| Compound | Space group | Method | Result |
|---|---|---|---|
| La₃NpP₂N₈ | #164 | r2SCAN meta-GGA | unit cell volume (Z = 1) 195.0 Å³ |
| SrV₄Si₂ | #65 | r2SCAN meta-GGA | unit cell volume 256.2 Å³; number of formula units Z 2; volume per atom 18.30 Å³ |
| ZnSiSb₂ | #156 | GGA-PBEsol | unit cell volume (Z = 1) 109.3 Å³; volume per atom 27.33 Å³ |
| ZrRu₂Si | #225 | PET-MAD-S 1.6 (machine-learned potential) | unit cell volume 233.7 Å³; number of formula units Z 4 |
| LiSiON | #62 | r2SCAN meta-GGA | unit cell volume (Z = 4) 156.0 Å³ |
| Sn4Se3Te | Cmmm | mBEEF | unit cell volume 454.8 Å³; number of formula units Z 2 |
| Zn₁₉Hf₃Zr₁₆NbN₄₀ | #8 | r2SCAN meta-GGA | unit cell volume (Z = 2) 1950 Å³; volume per atom 12.34 Å³ |
| MgZn3O4 | Pm-3m | GGA-PBE | unit cell volume 80.24 Å³; number of formula units Z 1 |
| ZrPtSiGe | Pmn21 | GGA-PBE | unit cell volume 139.2 Å³; number of atoms in the cell 8; volume per atom 17.40 Å³ |
| Ca₇PtSn₁₆O₃₂ | #1 | r2SCAN meta-GGA | unit cell volume (56 atoms) 854.6 Å³; volume per atom 15.26 Å³ |
| barium thorate (BaThO₃) | #140 | r2SCAN meta-GGA | unit cell volume 367.8 Å³; number of atoms in the cell 20 |
| La3BiO6 | Ia-3 | r2SCAN meta-GGA | unit cell volume 1449 Å³; number of atoms in the cell 80; volume per atom 18.11 Å³ |
| CdHg3S3Se | Amm2 | r2SCAN meta-GGA | unit cell volume 429.4 Å³; number of formula units Z 2 |
| fluorite-type strontium chloride | #225 | DFT-LDA | unit cell volume (12 atoms) 317.4 Å³ |
| Sc₂PdAl | #123 | r2SCAN meta-GGA | unit cell volume (4 atoms) 74.36 Å³ |
| rutile vanadium dioxide | - | GGA-PBEsol | unit cell volume 57.69 Å³; number of formula units Z 2; volume per atom 9.614 Å³ |
| SnSi₂O₆ | #21 | GGA-PBE | unit cell volume (18 atoms) 297.4 Å³; volume per atom 16.52 Å³ |
| Bi₄WSi₅O₁₈ | #6 | r2SCAN meta-GGA | unit cell volume (28 atoms) 395.9 Å³ |
| Pd₂HgH₂ | #139 | r2SCAN meta-GGA | unit cell volume 113.5 Å³; number of formula units Z 2 |
| alpha-Bi₂SeO₅ | - | SevenNet-l3i5+D3(BJ) (machine-learned potential) | unit cell volume 1021 Å³; number of formula units Z 8 |
| Sn₂AsBr | #31 | rev-vdW-DF2 | unit cell volume (Z = 2) 234.6 Å³ |
| TiAl₃C₃ | #194 | GGA-PBE | unit cell volume (14 atoms) 155.0 Å³ |
| Sn2SSe | R-3m | GGA-PBE | unit cell volume (hexagonal axes) 316.6 Å³; number of formula units Z 3; volume per atom 26.38 Å³ |
| Fr₂KCeF₆ | #225 | r2SCAN+U | unit cell volume (Z = 4) 916.4 Å³ |